We ran r²SCAN on Pd2Zn (Pnma) and found that its net magnetization is 0.00 μB per atom. We ran r²SCAN on NaSbF6 (R-3) and found that its net magnetization is 0.00 μB per atom. We ran r2SCAN+rVV10 on AsF3 (P212121) and found that its net magnetization is 0.00 μB per atom. When molybdenum sulfide selenide (MoSeS) (P3m1) is calculated with r2SCAN+rVV10, the net magnetization is 0.00 μB per atom. We ran r²SCAN on Cu2MnFeS4 (I-42m) and found that its net magnetization is 0.12 μB per atom. We ran GGA-PBEsol on VCd3 (I4/mmm) (on the lattice of VAl3) and found that its net magnetization is 0.61 μB per atom. We ran r2SCAN+U on delafossite CuCoO2 (R-3m) and found that its net magnetization is 0.00 μB per atom. When Fr2NaAcCl6 (R-3) is calculated with HSE, the net magnetization is 0.00 μB per atom. We ran r2SCAN+rVV10 on K2MgHfS4 (P2/m) and found that its net magnetization is 0.00 μB per atom. We ran r2SCAN+rVV10 on CuAl2-type dimolybdenum boride and found that its net magnetization is 0.00 μB per atom. When Rb2TlPdCl5 (P4/nmm) is calculated with r²SCAN, the net magnetization is 0.00 μB per atom. When MgPt3B (P-62m) is calculated with r²SCAN, the net magnetization is 0.00 μB per atom.